r2SCAN with spin–orbit coupling gives p-type transport in Hf2Se3S3 [Pm, No. 6] (remark: The undoped crystal's own electrons and holes change the coefficient by 10 μV/K or more up to 10¹⁸ per cm³ at 600 K and up to 10¹⁹ at 900 K, and the second set's often at heavier doping and lower temperature too. Those values hang on the gap, and on giving electrons and holes the same relaxation time. r2SCAN usually makes a gap too narrow. HSE06 gives these bands a gap of 1.21 eV) a Seebeck coefficient at 900 K (doping 1e+18 per cm³) of 41 μV/K, a Seebeck coefficient at 900 K (doping 1e+19 per cm³) of 375 μV/K, a Seebeck coefficient at 900 K (doping 1e+20 per cm³) of 221 μV/K and a Seebeck coefficient at 900 K (doping 1e+21 per cm³) of 73 μV/K. r2SCAN with spin–orbit coupling gives electrons in LaGaO3 [I4/mcm] a Seebeck coefficient at 900 K (doping 1e+18 per cm³) of -595 μV/K, a Seebeck coefficient at 900 K (doping 1e+19 per cm³) of -398 μV/K, a Seebeck coefficient at 900 K (doping 1e+20 per cm³) of -212 μV/K and a Seebeck coefficient at 900 K (doping 1e+21 per cm³) of -78 μV/K. r2SCAN with spin–orbit coupling gives electrons in La2SnO2S3 [Pnma] a Seebeck coefficient at 900 K (doping 1e+18 per cm³) of -611 μV/K, a Seebeck coefficient at 900 K (doping 1e+19 per cm³) of -414 μV/K, a Seebeck coefficient at 900 K (doping 1e+20 per cm³) of -234 μV/K and a Seebeck coefficient at 900 K (doping 1e+21 per cm³) of -124 μV/K. r2SCAN with spin–orbit coupling predicts that conduction electrons in Ag3SbSe2S2 [C2, No. 5] (remark: The undoped crystal's own electrons and holes change the coefficient by 10 μV/K or more up to 10¹⁸ per cm³ at 900 K, and the second set's often at heavier doping and lower temperature too. Those values hang on the gap, and on giving electrons and holes the same relaxation time. r2SCAN usually makes a gap too narrow. HSE06 gives these bands a gap of 1.07 eV) has a Seebeck coefficient at 900 K (doping 1e+18 per cm³) of -250 μV/K, a Seebeck coefficient at 900 K (doping 1e+19 per cm³) of -254 μV/K and a Seebeck coefficient at 900 K (doping 1e+20 per cm³) of -125 μV/K. HSE06 with spin–orbit coupling predicts that p-type transport in BaSr2Sc2O6 [I4/mmm, No. 139] has a Seebeck coefficient at 900 K (doping 1e+18 per cm³) of 744 μV/K, a Seebeck coefficient at 900 K (doping 1e+19 per cm³) of 546 μV/K, a Seebeck coefficient at 900 K (doping 1e+20 per cm³) of 349 μV/K and a Seebeck coefficient at 900 K (doping 1e+21 per cm³) of 168 μV/K. HSE06 with spin–orbit coupling gives holes in CaS2O7 [P-1] (remark: The holes are so heavy that they may hop rather than move in bands, which the calculation assumes) a Seebeck coefficient at 900 K (doping 1e+18 per cm³) of 851 μV/K, a Seebeck coefficient at 900 K (doping 1e+19 per cm³) of 652 μV/K, a Seebeck coefficient at 900 K (doping 1e+20 per cm³) of 454 μV/K and a Seebeck coefficient at 900 K (doping 1e+21 per cm³) of 257 μV/K. r2SCAN with spin–orbit coupling predicts that holes in NH4NaPO3F·H2O [Pc] (remark: The holes are so heavy that they may hop rather than move in bands, which the calculation assumes) has a Seebeck coefficient at 900 K (doping 1e+18 per cm³) of 823 μV/K, a Seebeck coefficient at 900 K (doping 1e+19 per cm³) of 625 μV/K, a Seebeck coefficient at 900 K (doping 1e+20 per cm³) of 426 μV/K and a Seebeck coefficient at 900 K (doping 1e+21 per cm³) of 223 μV/K. HSE06 with spin–orbit coupling predicts that conduction electrons in BaYF5 [C2/c, No. 15] has a Seebeck coefficient at 900 K (doping 1e+18 per cm³) of -760 μV/K, a Seebeck coefficient at 900 K (doping 1e+19 per cm³) of -562 μV/K, a Seebeck coefficient at 900 K (doping 1e+20 per cm³) of -366 μV/K and a Seebeck coefficient at 900 K (doping 1e+21 per cm³) of -184 μV/K.